First-principles data

When Mn2BO4 (P21/c) is calculated with PBE+U (remark: other calculations of this phase find no net moment), the total magnetic moment per formula unit is 9.00 μB.